| Formula | Space group | Functional | Density [g/cm^3] | Energy relative to the most stable decomposition products [meV per atom] | Cohesive energy Ec [eV per atom] | Density of states at the Fermi level [per eV per atom] |
|---|---|---|---|---|---|---|
| YHf3N | Pm-3m | DFT-r2SCAN | 10.96 | 286 | 6.15 | 0.95 |